Simulation summary

monoclinic SnBiSe2 [P2_1/m, No. 11] by GGA-PBEsol -> volume of the conventional unit cell (Z = 2) 213.4 Å³
monoclinic Mn3Co2 [C2/c, No. 15] by MEAM (force field) -> volume of the conventional unit cell 232.0 Å³, number of formula units Z 4